Computed values

Ba2AcSbO6 in R-3, No. 148; r²SCAN; field gradient Vzz (Ba): 5.61 ×10²¹ V/m²; field gradient's asymmetry (Ba): 0.00; quadrupole coupling size (Ba): 32.0 MHz; highest NQR line (Ba): 16.0 MHz; field gradient Vzz (Ac): 15.8 ×10²¹ V/m²; field gradient's asymmetry (Ac): 0.00
DySI(013) surface in Pmmn, No. 59, I-terminated, with S and Dy beneath; r2SCAN+rVV10; outer atoms move out from slab middle (I): -0.05 Å